Computed values

At the HSE06 level, a neutral missing Cu atom (v_Cu) in hexagonal CuAu5 (P-62m, #189) (36-atom cell, Cu-rich) (remark: doubtful: it includes the strain energy of another functional's geometry) shows a defect formation enthalpy ΔH_f of 0.71 eV. At the r²SCAN with HSE06 band edges level, interstitial O (O_i) in rhombohedral rubidium zirconium phosphate (R-3c, #167) (in the growth that favours it most) shows a formation energy with the Fermi level at midgap of 2.73 eV. At the r²SCAN+U level, rhombohedral FeTi3V2P6O24 (R3, #146) shows a stiffness matrix element C11 of 232 GPa, a stiffness matrix element C12 of 107 GPa, a stiffness matrix element C13 of 90.5 GPa, a stiffness matrix element C33 of 178 GPa, a stiffness matrix element C44 of 63.3 GPa and a stiffness matrix element C14 of -0.1 GPa. At the r2SCAN level, monoclinic Pd6Ca2Ge (C2/m, #12) shows a V_zz at the Ca nucleus of 0.74 ×10²¹ V/m², an EFG asymmetry parameter η at the Ca site of 0.05, a size of the Ca NMR quadrupolar coupling C_Q of 0.732 MHz, a max. NQR freq. (Ca) of 0.157 MHz, a V_zz at the Ge nucleus of -9.42 ×10²¹ V/m² and an EFG asymmetry parameter η at the Ge site of 0.17. At the r2SCAN level, tetragonal CuPtNi2 (I4/mmm, #139) shows a stiffness matrix element C11 of 279 GPa, a stiffness matrix element C12 of 183 GPa, a stiffness matrix element C13 of 177 GPa, a stiffness matrix element C33 of 285 GPa, a stiffness matrix element C44 of 109 GPa and a stiffness matrix element C66 of 108 GPa. According to r²SCAN+rVV10, La3Se2S (P-3m1) has a calculated bandgap of 0.00 eV. At the r2SCAN level, orthorhombic In4PtRhLa2 (Amm2, #38) shows a La 5d orbital occupancy per atom of 2.1, an E_F-referenced center of mass of the occupied La 5d partial DOS of -2.65 eV, a La 4f orbital occupancy per atom of 0.2, an E_F-referenced center of mass of the occupied La 4f partial DOS of -1.86 eV, a Rh 4d orbital occupancy per atom of 8.4 and an E_F-referenced center of mass of the occupied Rh 4d partial DOS of -2.38 eV. According to r²SCAN+rVV10, the (11-20) hexagonal tricesium monoxide surface (P63/mcm, #193) has a work function Φ of 1.80 eV. At the r2SCAN level, TaNb3V8 (P3m1) (remark: metallic, and in good metals electrons carry most of the heat) shows a Pugh's ductility index (B/G) of 4.31, a longitudinal speed of sound of 5.72 km/s, a speed of sound (transverse waves) of 2.41 km/s, a v_m of 2.72 km/s, a T_D of 329 K and a minimum lattice thermal conductivity κ_min of 0.96 W/(m·K). At the r²SCAN+U, with HSE06's ε∞ level, CoCrO4 (Cmcm) shows a highest zone-centre phonon wavenumber with the longitudinal-optical (LO) correction of 1017 cm-1. At the PBEsol level, RbScGeCl6 (P312) (-2.25% biaxial strain in the (10-10) plane, other dimensions held) shows a mean biaxial stress (tension positive) of -0.861 GPa. At the PBEsol+SOC level, tetragonal SnCuNi (I4mm, #107) (at 8 GPa) shows a N(E) within ~0.2 eV of E_F of 0.373 states/eV per atom. At the r2SCAN level, orthorhombic ordered InAs0.25P0.75 (Amm2, #38) shows a r2SCAN band gap without spin-orbit coupling of 0.80 eV. At the r²SCAN+rVV10 level, LaIn2Sb2 (Cmcm) shows a La 5d partial density of states at the Fermi level per eV per La atom of 0.24, a La 4f partial density of states at the Fermi level per eV per La atom of 0.053, an In 5s partial density of states at the Fermi level per eV per In atom of 0.086, an In 5p partial density of states at the Fermi level per eV per In atom of 0.22, a Sb 5s partial density of states at the Fermi level per eV per Sb atom of 0.020 and a Sb 5p partial density of states at the Fermi level per eV per Sb atom of 0.21. According to r²SCAN+rVV10, NdAsS (Pnma) (remark: 4f moments left out) has a net spin moment of 0.00 μB per atom. At the r²SCAN with HSE06 band edges level, Al on N's site in Li3AlN2 (Ia-3) (site 24d at 0.22 0 0.25, in the growth that favours it most) (remark: further charges may be stable) shows a charge-state +2 formation energy (E_F at the VB maximum) of 2.52 eV, a charge-state +1 formation energy (E_F at the VB maximum) of 5.27 eV, a charge-state 0 formation energy (E_F at the VB maximum) of 7.86 eV, a charge-state -1 formation energy (E_F at the VB maximum) of 11.30 eV and a charge-state -2 formation energy (E_F at the VB maximum) of 15.46 eV.